## ZrNbFe2 [Fm-3m]
r2SCAN results
interband ε2 (0.5 eV): 80
interband ε2 (0.75 eV): 52
interband ε2 (1 eV): 35
interband ε2 (1.25 eV): 30
interband ε2 (1.5 eV): 29
interband ε2 (2 eV): 29